Calculated properties

Crystal; Space group; Method; Result
PtNi2Ge; I-4m2; PBEsol; "cell volume V 98.96 Å³; number of formula units Z 2; volume per atom 12.37 Å³"
Nb3TaLi4O12; R3; HSE06; "conventional cell volume (hexagonal axes) 631.2 Å³; number of formula units Z 3"
AlAsO4; I-4; r²SCAN; volume of the conventional unit cell (12 atoms) 196.4 Å³
Ti2Au2NiCuZn2; P-4m2; r²SCAN; volume of the unit cell (8 atoms) 116.3 Å³